First-principles data

EAM (force field) predicts that CoNi2Pd [R3m] (-1.2% biaxial strain in the (0001) plane) has a lowest ω_opt(Γ) (< 0 if imaginary) of 69.19 cm^-1.

r2SCAN gives Ag2GaS3 [Imm2] an absorption cross section per unit volume of a small sphere in water from 400 to 700 nm of 4.0 μm²/μm³ and an absorption cross section per unit volume of a small sphere in water from 700 to 1350 nm of 21 μm²/μm³.